Calculated properties

Crystal; Symmetry; Theory; Result
Cr4 Cu1 S8; F-43m; DFT-r2SCAN; "spontaneous magnetization 0.48 T; spin polarisation P(EF) 58 %"
Sc7Zr5; Cm; DFT-r2SCAN; "spontaneous magnetization 0.031 T; spin polarisation P(EF) 2 %"
Mg1 Sc5 Sn3; P6_3/mcm; DFT-r2SCAN; "spontaneous magnetization 0.16 T; spin polarisation P(EF) 42 %"
Ni1 Se4 Te1; C2/m; r2SCAN+rVV10; "spontaneous magnetization 0.023 T; spin polarisation P(EF) 46 %"
Br6 Cs2 Cu1 Pu1; C2/m; r2SCAN+U; spontaneous magnetization 0.16 T
Ca1 Ce2 F4 S2; I4/mmm; DFT-r2SCAN; spontaneous magnetization 0.15 T
Mn1 Ni1 Te2; P2_1/c; r2SCAN+rVV10; "spontaneous magnetization 0.40 T; spin polarisation P(EF) 56 %"
Gd1 I6 K1 Rb2; C2; r2SCAN+rVV10; spontaneous magnetization 0.17 T
Al2 O9 Sr4 Tl1; I4/mmm; DFT-r2SCAN; "spontaneous magnetization 0.025 T; spin polarisation P(EF) -55 %"
Fe1 Ti5 Zn4; P4/mmm; DFT-r2SCAN; "spontaneous magnetization 0.028 T; spin polarisation P(EF) 18 %"
Fe2 O1 Pt1; C2; DFT-r2SCAN; "spontaneous magnetization 1.65 T; spin polarisation P(EF) -50 %"
Ca9 In3 O2; C2/m; DFT-r2SCAN; "spontaneous magnetization 0.016 T; spin polarisation P(EF) -2 %"
Cr1 Fe2 Mn1; Immm; DFT-r2SCAN; "spontaneous magnetization 1.38 T; spin polarisation P(EF) -12 %"
Ba1 Ca2 Sr9; P4/mmm; DFT-r2SCAN; "spontaneous magnetization 0.037 T; spin polarisation P(EF) -11 %"
Sr3YIr8; R3m; DFT-r2SCAN; "spontaneous magnetization 0.079 T; spin polarisation P(EF) -18 %"
C2 Ca1 O6 V1; R-3; r2SCAN+U; spontaneous magnetization 0.32 T